Simulation summary

1. Nb-W compound Nb3W [#225]: r²SCAN unit cell volume 277.6 Å³, number of formula units Z 4, volume per atom 17.35 Å³
2. ordered Cu3Sn0.5Ge0.5 [#187]: r²SCAN unit cell volume 106.0 Å³, number of atoms in the cell 8